Simulation summary

According to r²SCAN, an excess electron self-trapped as a small polaron in rhombohedral O12 Tm6 U1 [R-3] has a self-trapping energy of 0.74 eV, a level position below the CBM of 1.43 eV and a structural distortion energy ΔE_dist of 0.69 eV.